Calculated properties

orthorhombic CaMgPb (space group Pnma, No. 62), (101) surface plane, terminated by Pb over Ca; r2SCAN meta-GGA; isotropic surface stress f (tensile positive) 0.3 N/m
Zr6CN (space group P-31c), (10-10) surface, ending in Zr4C over Zr4N2; r2SCAN meta-GGA; isotropic surface stress f (tensile positive) 2.3 N/m